formula & symmetry & case & method & remark & result & measured \\
\hline
triclinic C4H18N2O9P2 & P-1 & - & hybrid DFT (HSE06) & - & calculated Eg 7.42 eV & - \\
hexagonal TbIr3B2 & P6/mmm & - & DFT (r2SCAN) & - & C_abs/V of a small sphere in water (400–700 nm) 14 μm²/μm³; C_abs/V of a small sphere in water (700–1350 nm) 4.8 μm²/μm³ & - \\
tetragonal Cd2GeSiAs4 & I-4 & at 1.5 GPa & PET-OMAD-S (machine-learned potential) & - & lowest optical phonon frequency at Γ (imaginary shown as negative) 39.16 cm^-1 & - \\
MoFe3 & Pmmn & - & DFT-PBEsol & - & V/N 11.2 Å3/atom & - \\
cubic Co2HfGe & Fm-3m & - & DFT (r2SCAN) & - & magnetic moment per atom 0.50 μ_B/atom & - \\
gold (111) on top of scandium dodecaboride (111) & - & - & r2SCAN+rVV10 & - & W_sep 2.82 J m-2; shortest nearest-neighbour distance across the interface 2.17 angstrom; Φ(film) − Φ(substrate) 0.05 eV & - \\
monoclinic CsCd2Br5 & P21/m & - & r2SCAN+rVV10 & - & lowest zone-centre optical mode frequency 15 cm^-1; ω_max(Γ) with LO–TO splitting 235 cm^-1 & - \\
cubic ytterbium(II) fluoride & - & - & DFT (r2SCAN) & - & calculated density 8.22 g cm⁻³; cohesion energy 5.29 eV per atom; electronic DOS g(EF) 0.447 per eV per atom & density = 7.985 g/cm³ (cubic) \\
Ge2OF2 & C2/m & - & hybrid DFT (HSE06) & - & calculated Eg 4.19 eV & - \\
Ba2GdO4 & I4/mmm & - & DFT (r2SCAN) & - & zz component of the Ba electric-field-gradient tensor in its principal axis system -8.90 ×10²¹ V/m²; electric field gradient asymmetry η at the barium nucleus 0.00; Ba quadrupolar coupling constant CQ (absolute value) 50.8 MHz; frequency of the uppermost Ba NQR line 25.4 MHz; zz component of the Gd electric-field-gradient tensor in its principal axis system 7.28 ×10²¹ V/m²; electric field gradient asymmetry η at the gadolinium nucleus 0.00 & - \\
monoclinic Y7Fe4C9 & C2/m & - & DFT (r2SCAN) & - & ρ × λ (worst axis) 215 ×10⁻¹⁶ Ω m² & - \\
cubic LiCu3TiS4 & P-43m & - & hybrid DFT (HSE06) & - & lowest optical phonon frequency at Γ (imaginary shown as negative) 79.93 cm^-1 & - \\
orthorhombic K2CaCdBiSb & I212121 & - & mTASK & - & me* 0.23 mₑ & - \\
tetragonal La2EuS4 & I-42d & at 300 K & DFT (r2SCAN) & - & cubic-to-harmonic force ratio in percent at classical thermal displacements 16; Γ_4ph as a percentage of Γ_total for heat-carrying phonons 4; percentage of κ_lat carried by phonon coherences 9 & - \\
Si9C & R3m & - & hybrid DFT (HSE06) & - & calculated Eg 0.00 eV & - \\
Ti5Al2 & C2/m & at 12 GPa & DFT-PBEsol & - & V/N 14.8 Å3/atom & - \\
monoclinic FrSc5S8 & C2/m & - & DFT (r2SCAN) & - & E_hull 0.0 meV atom⁻¹; calculated density 3.58 g cm⁻³; formation energy with SOC -2.162 eV per atom & - \\
triclinic ReP2O7 & P-1 & - & r2SCAN shifted to the HSE06 gap & - & refractive index at 589 nm nearly normal to the ac plane 1.74; 589 nm refractive index for polarization 24° off the c-axis 1.77; index of refraction at 23° to the a-axis for a wavelength of 589 nm 1.80 & - \\
NbPd3 (101) on top of RbYS2 (10-14) & - & - & r2SCAN+rVV10 & - & shortest nearest-neighbour distance across the interface 2.53 angstrom; interface dipole Δ 1.29 eV & - \\
monoclinic LiSi2O2(AsO4) & C2/c & - & DFT (r2SCAN) & - & average volume of lithium atoms by Bader partitioning 3.1 Å³; average volume of silicon atoms by Bader partitioning 2.8 Å³; average volume of arsenic atoms by Bader partitioning 12.9 Å³; average volume of oxygen atoms by Bader partitioning 14.5 Å³ & - \\
BaCa(BO3)F & Cm & - & r2SCAN + SOC & - & SOC-corrected r2SCAN band gap 4.53 eV & - \\
monoclinic Tb4Co2C3 & P2/m & - & DFT (r2SCAN) & - & V/N 17.9 Å3/atom & - \\
Y5Si3 on Si(111), with segregated Pt & - & - & DFT (r2SCAN) & - & specific interfacial energy -0.36 J m-2 & - \\
monoclinic Tl3Ac2PuS6 & C2/m & - & r2SCAN+rVV10 & - & magnetic moment per atom 0.00 μ_B/atom & - \\
Na6CdGe2 & C2/m & - & DFT (r2SCAN) & - & magnetic moment per atom 0.00 μ_B/atom & - \\
trigonal LaCoSeO6 & P312 & - & hybrid DFT (HSE06) & - & ε_inf 4.16; refractive index 2.04; Δn 0.148; normal-incidence reflectance below the band gap 0.117; electronic polarisability 13.3 Å³ per formula unit & - \\
orthorhombic KPuO3Cl & Cmcm & - & r2SCAN+U & - & zz component of the K electric-field-gradient tensor in its principal axis system -1.29 ×10²¹ V/m²; electric field gradient asymmetry η at the potassium nucleus 0.37; K quadrupolar coupling constant CQ (absolute value) 1.88 MHz; frequency of the uppermost K NQR line 0.961 MHz; zz component of the Cl electric-field-gradient tensor in its principal axis system -4.34 ×10²¹ V/m²; electric field gradient asymmetry η at the chlorine nucleus 0.63 & - \\
wolframite-type nickel molybdate & - & +2.4% uniaxial strain along [100], other dimensions held & hybrid DFT (HSE06) & not the ground state & lowest optical phonon frequency at Γ (imaginary shown as negative) 90.87 cm^-1 & - \\
lanthanum phosphide (100) on top of silver indium telluride (001) & - & - & r2SCAN+rVV10 & - & W_sep 0.85 J m-2; shortest nearest-neighbour distance across the interface 2.45 angstrom; interface dipole Δ -2.16 eV & - \\
monoclinic In2Ga2AsP2Sb & P2 & - & DFT (r2SCAN) & - & calculated density 5.077 g cm⁻³; mean distance to the closest neighbouring atom 2.492 angstrom; unit-cell parameter a 5.877 angstrom; cell parameter along the b axis 5.932 angstrom; c 5.890 angstrom; β angle of the conventional unit cell 90.25 degrees & - \\
monoclinic Ca4Zn2As2BiSb & Cm & - & PET-OMAD-S+D3(BJ) (machine-learned potential) & - & V/N 24.1 Å3/atom & - \\
LiCaAs & Pnma & - & DFT (r2SCAN) & - & E_hull 0.0 meV atom⁻¹; cohesion energy 3.41 eV per atom; calculated density 3.30 g cm⁻³ & - \\